r2SCAN+rVV10 run on Au(HF2)F4 (C2, monoclinic) finished: volume = 11.6 A^3/atom